Q: What does vdW-DF2 give for orthorhombic SmAlO3?
A: The isotropic modulus of rigidity is 104 GPa, the isotropic Young's modulus is 260 GPa, the orientation-averaged Poisson's ratio is 0.243, the elastic stiffness c11 is 257 GPa, the elastic stiffness c12 is 103 GPa and the elastic stiffness c13 is 91.2 GPa.
In the lab, it shows a shear modulus of 123 GPa (perovskite, isotropic aggregate value).